{"formula": "La2AuZnGe2", "sg": "P-6m2", "xc": "SOGGA", "calculated E_g [eV]": 0.00}
{"formula": "Zr5AgIn4", "sg": "P4/mmm", "xc": "mBEEF", "remark": "doubtful: it includes the strain energy of another functional's geometry", "enthalpy of formation [eV atom⁻¹]": -0.40}
{"formula": "Ti3In", "sg": "P4/mmm", "xc": "DFT-PBEsol", "density of states within about 0.2 eV of the Fermi energy [states/eV per atom]": 1.687, "mean magnitude of the group velocity on the Fermi surface [10⁵ m/s]": 1.925, "Drude ħω_p (rms average over x, y and z) [eV]": 3.435, "free-carrier plasma energy in the ab plane [eV]": 3.885, "ħω_p,c [eV]": 2.282, "⟨ρλ⟩ (orientational average) [10⁻¹⁶ Ω m²]": 10.23}
{"formula": "BaPtBr4", "sg": "I-4m2", "xc": "r²SCAN+rVV10", "mean Ba Bader volume [Å³]": 26.9, "mean Pt Bader volume [Å³]": 28.2, "mean Br Bader volume [Å³]": 36.9}
{"formula": "orthorhombic perovskite GdGaO3", "xc": "DFT (r2SCAN)", "gadolinium electric field gradient (V_zz) [×10²¹ V/m²]": -14.2, "EFG asymmetry parameter η at the Gd site": 0.04, "magnitude of C_Q(Gd) [MHz]": 437, "highest ν_NQR(Gd) [MHz]": 219, "gallium electric field gradient (V_zz) [×10²¹ V/m²]": 1.51, "EFG asymmetry parameter η at the Ga site": 0.48}
{"formula": "TiTaMo4", "sg": "Cmmm", "xc": "DFT (r2SCAN)", "enthalpy of formation [eV atom⁻¹]": -0.18}
{"formula": "Pd4AgAu", "sg": "Cmmm", "xc": "DFT (r2SCAN)", "bulk modulus B_0 [GPa]": 163}
{"formula": "garnet-type Na3Ga3Te2O12", "xc": "DFT (r2SCAN)", "ΔE_hull [meV/atom]": 0.0, "cohesive energy [eV atom⁻¹]": 4.27, "density ρ [g/cm3]": 5.09, "spin-orbit-corrected formation energy per atom [eV atom⁻¹]": -1.747}